Computed values

WC gives N3 Sc2 Y1 (#71) a unit cell volume of 146.6 Å³ and a number of atoms in the cell of 12.
PBE predicts that Al2TaVO8 (Cm) has a unit cell volume of 278.7 Å³ and a number of formula units Z of 2.